| Crystal | Space group | Case | Method | Result |
|---|---|---|---|---|
| tetragonal MgHg<sub>2</sub>CdS<sub>4</sub> | I-42m | valence-band holes | HSE06 with spin–orbit coupling | highest power factor over relaxation time (300 K) 15 ×10¹⁰ W/(m K² s); highest power factor over relaxation time (600 K) 46 ×10¹⁰ W/(m K² s); highest power factor over relaxation time (900 K) 74 ×10¹⁰ W/(m K² s) |
| monoclinic Bi<sub>4</sub>As<sub>3</sub>Se | Pm | - | r2SCAN+rVV10 | bulk modulus 47 GPa |
| PtC2O2Cl2 | Pma2 | - | rev-vdW-DF2 | net magnetic moment 0.0 μB/atom |
| trigonal SrCd<sub>2</sub>P<sub>2</sub> | P-3m1 | - | r2SCAN meta-GGA | static dielectric constant 18 |
| Pd12Au6Al | R-3 | - | r2SCAN meta-GGA | field gradient Vzz (Al) -0.11 ×10²¹ V/m²; field gradient's asymmetry (Al) 0.00; quadrupole coupling size (Al) 0.378 MHz; highest NQR line (Al) 0.113 MHz |
| hexagonal Ge<sub>6</sub>SiO<sub>8</sub> | P6<sub>3</sub>mc | - | r2SCAN meta-GGA | formation energy -1.5 eV/atom |
| tetragonal Sr<sub>2</sub>MgIn<sub>12</sub> | P4/nbm | - | r2SCAN meta-GGA | states at the Fermi level 0.21 per eV per atom |
| MgZnMoO4 | Imma | - | r2SCAN+U | gap slope with pressure -3.7 meV/GPa; calculated gap slope with log volume 0.60 eV; calculated least direct gap slope with log volume 0.13 eV; log moment slope with log volume 0.47; hydrostatic bulk modulus 161 GPa |